First-principles data

compound & space group & system & theory & remark & result & experiment \\
\hline
non-crystalline 91.3HfO2–6.2SiO2–2.6Ta2O5 (mol%) & - & - & r²SCAN+rVV10 & a learned potential made the glass & mass per unit volume 8.989 g/cm^3; modulus of elasticity in tension 138.306 GPa; mean number of nearest neighbours around a cation 6.131; average bond distance 2.077 Å; energy of formation -3.632 eV/atom & - \\
RuAgLaO4 & P2_1/c, No. 14 & - & r²SCAN & - & crystal density 7.20 g/cm^3; energy relative to competing phases 203 meV atom⁻¹; crystal binding energy relative to isolated atoms 5.24 eV/atom & - \\
BiLuSe2 & R-3m, No. 166 & - & r²SCAN+rVV10 & - & crystal density 7.69 g/cm^3; energy relative to competing phases 138 meV atom⁻¹; crystal binding energy relative to isolated atoms 4.40 eV/atom; electronic DOS g(E_F) 0.16 per eV per atom & - \\
MoDyB4 & Pbam, No. 55 & - & r²SCAN & - & crystal density 7.92 g/cm^3; energy relative to competing phases -42 meV atom⁻¹ & - \\
non-crystalline 88.9HfO2–11.1Al2O3 (mol%) & - & - & r²SCAN+rVV10 & a learned potential made the glass & volumetric mass density 8.52 g/cm^3 & - \\
LaGaWO6 & P63/m & - & r²SCAN & - & crystal density 6.87 g/cm^3; energy relative to competing phases 224 meV atom⁻¹; crystal binding energy relative to isolated atoms 6.08 eV/atom & - \\
non-crystalline 69.1SiO2–23.5Al2O3–7.4CaO (mol%) & - & - & r²SCAN+rVV10 & a learned potential made the glass & volumetric mass density 2.44 g/cm^3 & - \\
non-crystalline Ge8As7Se78S7 & - & - & r²SCAN+rVV10 & a learned potential made the glass & mass per unit volume 4.095 g/cm^3; modulus of elasticity in tension 13.055 GPa; average atomic coordination 2.237; average bond distance 2.362 Å; energy of formation -0.003 eV/atom & - \\
non-crystalline 46Ta2O5–31Al2O3–23ZrO2 (mol%) & - & - & r²SCAN+rVV10 & a learned potential made the glass & mass per unit volume 6.221 g/cm^3; modulus of elasticity in tension 103.018 GPa; mean number of nearest neighbours around a cation 5.311; average bond distance 1.936 Å; energy of formation -3.145 eV/atom & - \\
Os3MnLi & C2/m, No. 12 & - & r²SCAN & - & crystal density 14.39 g/cm^3; energy relative to competing phases 64 meV atom⁻¹ & - \\
YTaN2O & Fmmm & - & HSE & - & crystal density 8.570 g/cm^3; average nearest-neighbor distance ⟨d_NN⟩ 2.100 Å; unit-cell parameter a 7.693 Å; lattice parameter b 7.768 Å; c-axis length 8.142 Å; mean bond length between the Y site and its 8 nearest neighbours 2.578 Å & - \\
amorphous As19Ge6Te68Se7 & - & - & r²SCAN+rVV10 & a learned potential made the glass & mass per unit volume 5.429 g/cm^3; modulus of elasticity in tension 19.680 GPa; average atomic coordination 2.420; average bond distance 2.692 Å; energy of formation 0.088 eV/atom & - \\
AlCo7 & Fm-3m, No. 225 & - & r²SCAN & - & crystal density 8.21 g/cm^3; crystal binding energy relative to isolated atoms 4.65 eV/atom; electronic DOS g(E_F) 0.72 per eV per atom & - \\
PbBi2S4 & R-3m & - & r²SCAN & - & crystal density 6.60 g/cm^3; energy relative to competing phases 21 meV atom⁻¹; crystal binding energy relative to isolated atoms 3.22 eV/atom & PbBi2S4 (galenabismuthite, Pnma): density 7.04 g/cm³ (298 K) \\
PtSrO2 & Pmmm, No. 47 & - & r²SCAN & - & crystal density 9.12 g/cm^3; energy relative to competing phases 189 meV atom⁻¹; crystal binding energy relative to isolated atoms 4.98 eV/atom & - \\
Fe2MgSr & I4/mmm, No. 139 & - & r²SCAN & - & crystal density 3.91 g/cm^3; energy relative to competing phases 229 meV atom⁻¹; crystal binding energy relative to isolated atoms 3.02 eV/atom; electronic DOS g(E_F) 0.49 per eV per atom & - \\
GaZn2Sc & Cmcm, No. 63 & - & r²SCAN & - & crystal density 6.19 g/cm^3; energy relative to competing phases 36 meV atom⁻¹; crystal binding energy relative to isolated atoms 2.89 eV/atom; electronic DOS g(E_F) 0.31 per eV per atom & - \\
non-crystalline Hf0.5La0.34Al0.16O1.251N0.333 & - & - & r²SCAN+rVV10 & a learned potential made the glass & mass per unit volume 7.537 g/cm^3; modulus of elasticity in tension 118.354 GPa; mean number of nearest neighbours around a cation 5.897; average bond distance 2.240 Å; energy of formation -3.207 eV/atom & - \\
InS & P63/mmc & - & r²SCAN+rVV10 & - & crystal density 4.61 g/cm^3; energy relative to competing phases 14 meV atom⁻¹; crystal binding energy relative to isolated atoms 3.54 eV/atom & InS (orthorhombic, Pnnm): density 5.2 g/cm³ (298 K) \\
Zr2La2O7 & Fd-3m, No. 227 & (001) in-plane biaxial strain of -1% & HSE & - & crystal density 6.138 g/cm^3; average nearest-neighbor distance ⟨d_NN⟩ 2.155 Å; smallest first-neighbour distance of oxygen 2.087 Å; d_max from O to its first coordination shell 2.325 Å; strain perpendicular to the (001) plane 0.794 % & unstrained Zr2La2O7 (pyrochlore, Fd-3m): density 6.0941 g/cm³ (ceramic, theoretical density from XRD cell, X-ray lattice parameter) \\
Ti4BN2 & Cmcm, No. 63 & - & r²SCAN & - & crystal density 4.94 g/cm^3; energy relative to competing phases 51 meV atom⁻¹; crystal binding energy relative to isolated atoms 6.33 eV/atom; electronic DOS g(E_F) 0.36 per eV per atom & - \\
Ir6NbTa & P4/mmm, No. 123 & - & r²SCAN & - & crystal density 20.01 g/cm^3; energy relative to competing phases 5 meV atom⁻¹; crystal binding energy relative to isolated atoms 7.83 eV/atom; electronic DOS g(E_F) 0.30 per eV per atom & - \\
non-crystalline Ge35As28Se37 & - & - & r²SCAN+rVV10 & a learned potential made the glass & mass per unit volume 4.755 g/cm^3; modulus of elasticity in tension 29.198 GPa; average atomic coordination 2.997; average bond distance 2.457 Å; energy of formation -0.054 eV/atom & - \\
GaZn3LuO6 & R3m, No. 160 & - & r²SCAN & - & crystal density 6.78 g/cm^3; energy relative to competing phases 33 meV atom⁻¹; crystal binding energy relative to isolated atoms 4.83 eV/atom & - \\
CdPbTeO6 & P312, No. 149 & - & r²SCAN & - & crystal density 7.44 g/cm^3; energy relative to competing phases 29 meV atom⁻¹; crystal binding energy relative to isolated atoms 3.68 eV/atom & - \\
Ag2Pd5U & I4/mmm, No. 139 & - & r²SCAN & - & crystal density 12.16 g/cm^3; energy relative to competing phases -9 meV atom⁻¹; crystal binding energy relative to isolated atoms 4.37 eV/atom; electronic DOS g(E_F) 0.35 per eV per atom & - \\
TaHf3KSb2S12 & P2, No. 3 & - & r²SCAN & - & crystal density 4.12 g/cm^3; energy relative to competing phases 15 meV atom⁻¹; crystal binding energy relative to isolated atoms 4.87 eV/atom & - \\
MgSiO3 & C2/m, No. 12 & - & r²SCAN & - & crystal density 3.37 g/cm^3; energy relative to competing phases 75 meV atom⁻¹; crystal binding energy relative to isolated atoms 5.97 eV/atom & MgSiO3 (phase not stated): density 3.21 g/cm³ (293 K) \\
In9LaCa2 & I4/mmm, No. 139 & I4/mmm ordering, 67% unlike pairs & r²SCAN & - & crystal density 6.619 g/cm^3; average nearest-neighbor distance ⟨d_NN⟩ 3.305 Å; unit-cell parameter a 6.687 Å; c-axis length 28.10 Å & - \\
Au3Ag3H4F2 & Cm, No. 8 & - & GGA-PBEsol & - & crystal density 9.976 g/cm^3; average nearest-neighbor distance ⟨d_NN⟩ 1.806 Å; unit-cell parameter a 5.708 Å; lattice parameter b 10.34 Å; c-axis length 5.693 Å; ∠(a, c) of the conventional cell 108.6 deg & - \\
non-crystalline Sb25Ge10Se55Te10 & - & - & r²SCAN+rVV10 & a learned potential made the glass & volumetric mass density 4.98 g/cm^3 & - \\
CuB11S12O54 & P1, No. 1 & - & r²SCAN+rVV10 & - & crystal density 2.84 g/cm^3; energy relative to competing phases 27 meV atom⁻¹; crystal binding energy relative to isolated atoms 5.09 eV/atom & - \\